First-principles data

With DFT (r2SCAN), we obtain for Ba2SrZn3 [P4/mmm] an imaginary part of the dielectric constant due to interband transitions at 3 eV of 3.2 and an imaginary part of the dielectric constant due to interband transitions at 5 eV of 3.2.

Calculations on Sc5Sn3 [P6_3/mcm] with DFT (r2SCAN) yield an imaginary part of the dielectric constant due to interband transitions at 3 eV of 8.3 and an imaginary part of the dielectric constant due to interband transitions at 5 eV of 12.

With DFT (r2SCAN), we obtain for Ti4NbMn5 [P4/mmm] an imaginary part of the dielectric constant due to interband transitions at 0.5 eV of 64, an imaginary part of the dielectric constant due to interband transitions at 0.75 eV of 47, an imaginary part of the dielectric constant due to interband transitions at 1 eV of 38, an imaginary part of the dielectric constant due to interband transitions at 1.25 eV of 28, an imaginary part of the dielectric constant due to interband transitions at 1.5 eV of 24 and an imaginary part of the dielectric constant due to interband transitions at 2 eV of 21.

Calculations on Lu4Ru7Ge6 [Im-3m] with DFT (r2SCAN) yield an imaginary part of the dielectric constant due to interband transitions at 3 eV of 21 and an imaginary part of the dielectric constant due to interband transitions at 5 eV of 12.

Calculations on BaMg2PtZn [I4mm] with DFT (r2SCAN) yield an imaginary part of the dielectric constant due to interband transitions at 0.5 eV of 103, an imaginary part of the dielectric constant due to interband transitions at 0.75 eV of 72, an imaginary part of the dielectric constant due to interband transitions at 1 eV of 38, an imaginary part of the dielectric constant due to interband transitions at 1.25 eV of 23, an imaginary part of the dielectric constant due to interband transitions at 1.5 eV of 19 and an imaginary part of the dielectric constant due to interband transitions at 2 eV of 9.8.

With DFT (r2SCAN), we obtain for Mn4ZnAlC2 [P-6m2] an imaginary part of the dielectric constant due to interband transitions at 0.5 eV of 29, an imaginary part of the dielectric constant due to interband transitions at 0.75 eV of 83, an imaginary part of the dielectric constant due to interband transitions at 1 eV of 37, an imaginary part of the dielectric constant due to interband transitions at 1.25 eV of 29, an imaginary part of the dielectric constant due to interband transitions at 1.5 eV of 22 and an imaginary part of the dielectric constant due to interband transitions at 2 eV of 20.

Calculations on Ba2Au2Ge [C2/m] with DFT (r2SCAN) yield an imaginary part of the dielectric constant due to interband transitions at 3 eV of 4.8 and an imaginary part of the dielectric constant due to interband transitions at 5 eV of 6.1.

Calculations on NiCuZn2 [P4/mmm] with DFT (r2SCAN) yield an imaginary part of the dielectric constant due to interband transitions at 3 eV of 14 and an imaginary part of the dielectric constant due to interband transitions at 5 eV of 9.2.

Calculations on LaMnNiSi2 [I-4m2] with DFT (r2SCAN) yield an imaginary part of the dielectric constant due to interband transitions at 3 eV of 13 and an imaginary part of the dielectric constant due to interband transitions at 5 eV of 9.4.

With DFT (r2SCAN), we obtain for hexagonal Mn3Sn [P63/mmc] an imaginary part of the dielectric constant due to interband transitions at 0.5 eV of 85, an imaginary part of the dielectric constant due to interband transitions at 0.75 eV of 53, an imaginary part of the dielectric constant due to interband transitions at 1 eV of 33, an imaginary part of the dielectric constant due to interband transitions at 1.25 eV of 27, an imaginary part of the dielectric constant due to interband transitions at 1.5 eV of 24 and an imaginary part of the dielectric constant due to interband transitions at 2 eV of 18.

With DFT (r2SCAN), we obtain for EuIn [P4/mmm] an imaginary part of the dielectric constant due to interband transitions at 3 eV of 7.1 and an imaginary part of the dielectric constant due to interband transitions at 5 eV of 4.3.

Calculations on Ag4AsSe5 [I4] with DFT (r2SCAN) yield an imaginary part of the dielectric constant due to interband transitions at 3 eV of 12 and an imaginary part of the dielectric constant due to interband transitions at 5 eV of 7.3.

Calculations on Y3Mg7Pt4 [C2/m] with DFT (r2SCAN) yield an imaginary part of the dielectric constant due to interband transitions at 3 eV of 7.4 and an imaginary part of the dielectric constant due to interband transitions at 5 eV of 4.7.

With DFT (r2SCAN), we obtain for CaNiCu [Imma] an imaginary part of the dielectric constant due to interband transitions at 0.5 eV of 51, an imaginary part of the dielectric constant due to interband transitions at 0.75 eV of 72, an imaginary part of the dielectric constant due to interband transitions at 1 eV of 56, an imaginary part of the dielectric constant due to interband transitions at 1.25 eV of 33, an imaginary part of the dielectric constant due to interband transitions at 1.5 eV of 25 and an imaginary part of the dielectric constant due to interband transitions at 2 eV of 15.

Calculations on Au7Ge [Fm-3m] with DFT (r2SCAN) yield an imaginary part of the dielectric constant due to interband transitions at 0.5 eV of 182, an imaginary part of the dielectric constant due to interband transitions at 0.75 eV of 119, an imaginary part of the dielectric constant due to interband transitions at 1 eV of 62, an imaginary part of the dielectric constant due to interband transitions at 1.25 eV of 33, an imaginary part of the dielectric constant due to interband transitions at 1.5 eV of 20 and an imaginary part of the dielectric constant due to interband transitions at 2 eV of 8.0.

Calculations on Ca3MgSn12 [P4/mmm] with DFT (r2SCAN) yield an imaginary part of the dielectric constant due to interband transitions at 0.5 eV of 233, an imaginary part of the dielectric constant due to interband transitions at 0.75 eV of 166, an imaginary part of the dielectric constant due to interband transitions at 1 eV of 79, an imaginary part of the dielectric constant due to interband transitions at 1.25 eV of 53, an imaginary part of the dielectric constant due to interband transitions at 1.5 eV of 38 and an imaginary part of the dielectric constant due to interband transitions at 2 eV of 18.